Simulation summary

compound & space group & theory & formation energy [eV per atom] \\
\hline
ordered Hg0.2Zn0.8Te & I-4, tetragonal & r²SCAN+rVV10 & -0.5 \\